crystal	symmetry	system	theory	result
MgPbZn2Se4	I-42m, tetragonal	-	DFT (r2SCAN)	elastic stiffness c11 61.17 GPa; elastic stiffness c12 44.49 GPa; elastic stiffness c13 44.09 GPa; elastic stiffness c33 66.42 GPa; elastic stiffness c44 -6.02 GPa
gamma-YPS	-	electrons in the conduction band	HSE06 with spin–orbit coupling	S at carrier concentration 1e+18 cm⁻³ and T = 900 K -555 μV/K; S at carrier concentration 1e+19 cm⁻³ and T = 900 K -358 μV/K; S at carrier concentration 1e+20 cm⁻³ and T = 900 K -175 μV/K; S at carrier concentration 1e+21 cm⁻³ and T = 900 K -63 μV/K